compound & symmetry & method & vibrational entropy S$_{vib}$ at T = 50 K [J/(mol K)] & vibrational entropy S$_{vib}$ at T = 100 K [J/(mol K)] & vibrational entropy S$_{vib}$ at T = 200 K [J/(mol K)] & vibrational entropy S$_{vib}$ at T = 298 K [J/(mol K)] & vibrational entropy S$_{vib}$ at T = 600 K [J/(mol K)] & vibrational entropy S$_{vib}$ at T = 1000 K [J/(mol K)] \\
\hline
HgCd4Se5 & R3m & r2SCAN+rVV10 & 105 & 211 & 360 & 454 & 625 & 752 \\
LiTlHPO3 & C2 & r2SCAN+rVV10 & 27.3 & 60.9 & 112.7 & 153.3 & 243.6 & 322.0 \\
BF$_5$Ni & C2/c, no. 15 & r2SCAN+U & 15.4 & 46.2 & 102.9 & 148.4 & 247.8 & 330.4 \\
As$_2$CaHfO$_8$ & I$\bar{4}$m2, no. 119 & DFT (r2SCAN) & 12 & 50 & 142 & 220 & 392 & 535 \\
Cs3BiSe3 & P213 & r2SCAN+rVV10 & 100.8 & 194.6 & 306.6 & 374.5 & 495.6 & 584.5 \\
PrBa2SbO6 & R-3, #148 & DFT (r2SCAN) & 29 & 88 & 189 & 265 & 422 & 545 \\
cadmium diarsenide (CdAs$_2$) & P4$_1$2$_1$2, no. 92 & r2SCAN+rVV10 & 19.2 & 46.5 & 87.9 & 115.5 & 166.2 & 204.3 \\
vanadium arsenide (VAs) & Cmcm, no. 63 & DFT (r2SCAN) & 2.8 & 14.2 & 38.0 & 55.4 & 88.8 & 113.8 \\
MnSnTe2 & R-3m & r2SCAN+rVV10 & 34.4 & 85.2 & 149.2 & 188.0 & 256.8 & 307.6 \\
LaMg2ZnP3 & P63/mmc & DFT (r2SCAN) & 18.2 & 60.9 & 142.8 & 203.7 & 319.2 & 406.7 \\
BiFeO$_6$SrTi & R3, no. 146 & r2SCAN+U & 18 & 61 & 149 & 222 & 376 & 499 \\
GeSeTe & P1, no. 1 & r2SCAN+rVV10 & 25.2 & 55.2 & 97.8 & 125.7 & 176.4 & 214.5 \\
Sr4BiSbO & I4mm & r2SCAN+rVV10 & 46.9 & 122.5 & 224.7 & 289.8 & 409.5 & 497.7 \\
Mg$_4$O$_5$V & I4/m, no. 87 & r2SCAN+U & 2 & 15 & 77 & 142 & 290 & 412 \\
CF$_2$Y$_2$ & P$\bar{3}$m1, no. 164 & DFT (r2SCAN) & 5.5 & 27.0 & 76.0 & 115.5 & 195.5 & 257.5 \\
Fe6AlGe & P4/mmm & DFT (r2SCAN) & 9.6 & 50.4 & 142.4 & 210.4 & 343.2 & 443.2 \\
Nb2Ru3Ge2 & R3m & DFT (r2SCAN) & 10.5 & 54.6 & 142.8 & 205.1 & 322.7 & 410.9 \\
NdY3S6 & P21/m & DFT (r2SCAN) & 25 & 91 & 214 & 302 & 469 & 595 \\
molybdenum diphosphide (MoP$_2$) & Cmc2$_1$, no. 36 & DFT (r2SCAN) & 1.2 & 9.9 & 35.7 & 58.5 & 105.9 & 142.8 \\
Nd2RhSi3 & P6/mmm & DFT (r2SCAN) & 18.0 & 60.6 & 133.2 & 184.8 & 283.8 & 359.4 \\
cubic copper nitride (Cu3N) & - & DFT (r2SCAN) & 14.8 & 44.4 & 88.8 & 120.0 & 182.8 & 232.0 \\
B$_3$LaO$_{10}$Sr$_4$ & Cm, no. 8 & DFT (r2SCAN) & 38 & 119 & 270 & 387 & 639 & 850 \\
CNb$_4$Ni$_2$ & Fd$\bar{3}$m, no. 227 & DFT (r2SCAN) & 11.9 & 53.2 & 133.0 & 190.4 & 303.1 & 390.6 \\
O$_{10}$P$_2$Ti$_2$Zn & Fdd2, no. 43 & DFT (r2SCAN) & 20 & 68 & 170 & 258 & 464 & 638 \\